Computed values

Formula  Space group  Theory  L* value  a*  Color parameter b*  Colour coordinate C* (CIELAB)
tetragonal ScAgBi2  P4/nmm  r²SCAN+rVV10  82  -1  1  2
VWCr  I4mm  r²SCAN  81  -2  -1  2
monoclinic Ba2Pd6ZnBi  C2/m  r²SCAN  79  -1  2  2
Ga5Al2  P4/mbm  r²SCAN  96  1  0.00  1
ZnPtRh2O6  Cmmm  r²SCAN  60  -3  -6  7
BaPd6Ga12  R-3m  r²SCAN  83  1  -3  3
LiZrPt  Cmcm  r²SCAN  74  2  6  7
rhombohedral Ni4AlSi3  R3  r²SCAN  79  -2  1  2
CaY4Pd15  P4/mmm  r²SCAN  75  -2  -8  9
La8PtAg2  C2/m  r²SCAN  86  -2  5  6
tetragonal YMnCoB2  I-4m2  r²SCAN  73  2  3  4
monoclinic BaBiSb  P21/m  r²SCAN+rVV10  75  -2  1  2
NiAs-type PtSb  P63/mmc  r²SCAN  86  -1  6  6
tetragonal YRuPdGe2  I-4m2  r²SCAN  74  7  8  10
tetragonal Mg2NiSn2  I41/amd  r²SCAN  81  5  4  6
tetragonal U2IrC2  I4/mmm  r²SCAN  76  1  0.00  1
La2CuZn2  C2/m  r²SCAN  84  -2  3  4
tetragonal MgPt5Sb  P4/mmm  r²SCAN  85  -2  0.00  2
Fe7GaN2  Fm-3m  r²SCAN  75  -3  2  4
orthorhombic Ca2Pd3As5  Ibam  r²SCAN  75  1  4  4
tetragonal ThAu2Al2  P4/nmm  r²SCAN  79  -3  3  4
tetragonal Sr2MgPd3As4  P-4m2  r²SCAN  63  17  7  18
Sc5Mg2Pt2In  P4/mbm  r²SCAN  76  -2  2  3
TaMo  P4/nmm  r²SCAN  80  0.00  1  1